compound; space group; method; result
Mg1 Sc5 Sn1 Zr1; Amm2, #38; DFT (LDA); "unit-cell volume 344.9 Å³; number of formula units Z 2"
B4 Er1 Pd1; I4/mmm, #139; DFT-r2SCAN; unit cell volume (48 atoms) 520.3 Å³
GeSb2O7; C2221; r2SCAN+rVV10; "volume of the conventional unit cell (40 atoms) 426.8 Å³; volume per atom 10.67 Å³"
Co12 In1 Mn1 Sn6 Zn1 Zr7; F-43m, #216; DFT-r2SCAN; "cell volume 1824 Å³; number of atoms in the cell 112"